DFT results

Ba4Sr5Ca2 (C2/m, No. 12)
functional: r²SCAN
volume of the unit cell (Z = 2): 1272 Å³
volume per atom: 57.81 Å³

perovskite potassium copper fluoride (I4/mcm, No. 140)
functional: r²SCAN
volume of the unit cell: 265.4 Å³
number of formula units Z: 4